{"compound": "hexagonal BaAuSb", "space_group": "P63/mmc, No. 194", "method": "HSE06 hybrid DFT", "calculated HOMO-LUMO gap [eV]": 0.000}
{"compound": "orthorhombic Zn3Sn2O7", "space_group": "Cmc21, No. 36", "system": "neutral tin monovacancy, simulation box of 48 atoms", "method": "HSE06 hybrid DFT", "calculated HOMO-LUMO gap [eV]": 1.368, "cell spin magnetic moment [Bohr magnetons]": 4, "largest on-site spin moment [Bohr magnetons]": 0.783}
{"compound": "monoclinic In7As3Sb4", "space_group": "Cm, No. 8", "method": "HSE06 hybrid DFT", "calculated HOMO-LUMO gap [eV]": 0.048}
{"compound": "NaCl-type cadmium sulphide", "system": "substitutional vanadium impurity at the cadmium site, V doping level: 12.5%", "method": "PBEsol+U", "calculated HOMO-LUMO gap [eV]": 0.000}
{"compound": "orthorhombic Zn3Ga2Si3N8", "space_group": "Cmm2, No. 35", "system": "substitutional antimony impurity at the zinc site (4-fold site), 1 in every 6 substituted", "method": "HSE06 hybrid DFT", "remark": "doubtful: the moment doesn't fit the electron count, so bands are partly filled on this k-mesh", "calculated HOMO-LUMO gap [eV]": 0.000, "cell spin magnetic moment [Bohr magnetons]": 0.750, "largest on-site spin moment [Bohr magnetons]": 0.346}